At the r²SCAN level, Ra2GaSi3H (space group P3m1) shows a magnetic moment of 0.00 μB per formula unit.
According to GGA-PBE, Rb$_{3}$LuCl$_{6}$ (space group R$\bar{3}$) has a magnetic moment of 0.00 μB per formula unit.
According to HISS, Co$_{2}$Pd$_{3}$Ni$_{3}$ (space group Pmmm) (remark: doubtful: the cell isn't fully relaxed; another spin order may be lower) has a total spin moment per formula unit of 8.41 μB.
At the r²SCAN level, Rb2CrF6 (space group I4/mmm) (remark: the magnetic order is undecided) shows a magnetic moment of 2.00 μB/formula unit.
At the r2SCAN+rVV10 level, HgAsP (space group R3m) shows a net moment per formula unit of 0.00 μB.
At the r²SCAN level, Rb6ThF12 (space group R-3, No. 148) shows a magnetic moment of 2.00 μB per formula unit.
At the r²SCAN level, Fe2Al (space group P-3m1) shows a total magnetic moment of 4.81 μB per formula unit.
At the GGA-PBE level, L12 Ni3Fe (space group Pm-3m) shows a magnetic moment per formula unit of 4.75 μB.
At the r²SCAN level, Li3Pd4Pb (space group Cmmm) shows a net magnetic moment of 0.00 μB/formula unit.
At the r²SCAN level, SrAu$_{2}$Zn$_{9}$ (space group I4$_{1}$/amd) shows a net magnetic moment of 0.00 μB per formula unit.
According to r2SCAN+rVV10, Cs$_{4}$CaBr$_{6}$ (space group R$\bar{3}$c) has a net magnetic moment of 0.00 μB per formula unit.
According to r²SCAN, Sm8Sb3O8 (space group C2/m) (remark: 4f moments left out) has a magnetic moment of 0.00 μB/formula unit.
At the r²SCAN level, RbAu (space group Fm$\bar{3}$m) shows a net moment of 0.00 μB/formula unit.
At the r2SCAN+rVV10 level, BaPb3S4 (space group I4/mmm) shows a magnetic moment per formula unit of 0.00 μB.
At the TM level, Rh$_{3}$Ni$_{2}$Cu (space group P3m1) (remark: another spin order may be lower) shows a total spin moment per formula unit of 2.64 μB.
According to r²SCAN, Zn47Cr15Sn2N64 (space group Cm) has a magnetic moment of 0.00 μB/formula unit.